DFT results

tetragonal AgO (P42/mmc) by BEEF-vdW -> lowest optical phonon at the zone centre (negative if imaginary) 112.1 cm⁻¹
Ba8PdAg2 (C2/m) by r2SCAN -> bulk modulus 13 GPa
tetragonal Ba4BiSbO (I4mm), valence-band holes by HSE06 with spin–orbit coupling -> Seebeck coefficient at 900 K (doping 1e+18 per cm³) 387 μV/K, Seebeck coefficient at 900 K (doping 1e+19 per cm³) 320 μV/K, Seebeck coefficient at 900 K (doping 1e+20 per cm³) 147 μV/K, Seebeck coefficient at 900 K (doping 1e+21 per cm³) 65 μV/K
hafnon (HfSiO4), Si vacancy by PBE0 (remark: v_Si(-4) may not be converged; v_Si can rearrange into a lower defect) -> metastable transition level above valence band (-3/-4) 3.29 eV
Ba3Hf2O7 (I4/mmm) by r2SCAN -> bulk modulus 135 GPa
MnNi7 (Cmmm) by PBEsol+DMFT -> largest lasting moment of a d shell in the paramagnet 3.387 μB, largest instantaneous moment of a d shell 3.582 μB
tetragonal Nd5Ir3 (P4/ncc) by r2SCAN (remark: 4f levels left out) -> calculated band gap 0.00 eV
tetragonal SrMgAu2Ga (I-4m2) by r2SCAN -> quadrupole coupling size (Mg) 0.346 MHz, highest NQR line (Mg) 0.104 MHz, field gradient Vzz (Ga) -1.50 ×10²¹ V/m², field gradient's asymmetry (Ga) 0.00, quadrupole coupling size (Ga) 6.20 MHz, highest NQR line (Ga) 3.10 MHz
triclinic TaNbAsP3 (P1) by GAM -> volume 15.6 Å³/atom
monoclinic MgZn4InAlO8 (P21/c) by r2SCAN -> formation energy -2.13 eV/atom
monoclinic La2SnF8 (C2/m) by r2SCAN -> formation energy -3.87 eV/atom
Mg2Cu2Au3 (Cmmm) by r2SCAN -> density 11.4 g/cm³